Calculated properties

formula & symmetry & functional & remark & result \\
\hline
MgZn$_3$O$_4$ & Cm & r²SCAN & - & net magnetic moment 0.00 μB per formula unit \\
NbZn5 & P4/mmm & r²SCAN & - & total magnetic moment 0.00 μB per formula unit \\
dinickel nitride & Pnnm & r²SCAN & the magnetic order is undecided & total magnetic moment 0.00 μB/formula unit \\
Hf$_3$NiZn$_3$Ga$_2$ & P$\bar{6}$2m & r²SCAN & - & total magnetic moment per formula unit 0.00 μB \\